Simulation summary

Formula  Space group  Theory  Cell volume V [Å³]  Number of atoms in the cell
Rb₂PbI₂F₂  I4/mmm  r2SCAN+rVV10  435.4  14